* Al3 Mn4 Si5 [P4mm], double counting: fixed, kelvin: 600: PBEsol+DMFT at 600 K with a fixed double counting, paramagnetic charge gap of the paramagnetic DMFT solution 0.0 eV, ratio of the DMFT effective mass to the band mass 1.6, γ per formula unit (DMFT) 26.6 mJ/(mol K²), largest long-lived local moment of the paramagnet along a single axis from dynamical mean-field theory 0.5 μ_B, maximum instantaneous local moment along a single axis (DMFT) 1.83 μ_B
* Cu2 Mn1 Zn1 [Fm-3m], double counting: fixed, kelvin: 600: PBEsol+DMFT at 600 K with a fixed double counting, paramagnetic charge gap of the paramagnetic DMFT solution 0.0 eV, largest long-lived local moment of the paramagnet along a single axis from dynamical mean-field theory 3.4 μ_B, maximum instantaneous local moment along a single axis (DMFT) 3.53 μ_B
* Al2 Mn8 Si2 V3 W1 [P4/mmm], double counting: fixed, kelvin: 600: PBEsol+DMFT at 600 K with a fixed double counting, paramagnetic charge gap of the paramagnetic DMFT solution 0.0 eV, ratio of the DMFT effective mass to the band mass 2.0, γ per formula unit (DMFT) 86.9 mJ/(mol K²), largest long-lived local moment of the paramagnet along a single axis from dynamical mean-field theory 0.9 μ_B, maximum instantaneous local moment along a single axis (DMFT) 2.20 μ_B
* Co2 Fe1 Mn1 [Fm-3m], double counting: fixed, kelvin: 600: PBEsol+DMFT at 600 K with a fixed double counting, paramagnetic charge gap of the paramagnetic DMFT solution 0.0 eV, largest long-lived local moment of the paramagnet along a single axis from dynamical mean-field theory 3.3 μ_B, maximum instantaneous local moment along a single axis (DMFT) 3.51 μ_B